DFT results

CsAgHfTe₃(100) surface in #11 by r2SCAN+rVV10 -> surface formation energy 0.40 J/m²
Ba2AgTeO6 in I4/m, (123) surface by r²SCAN (remark: may be polar) -> surface formation energy 0.94 J/m²